DFT results

Compound; Symmetry; Theory; Ca–neighbour distance averaged over the 6 closest atoms [Å]
Ca6SeTe5; C2/m, no. 12; HSE06; 3.158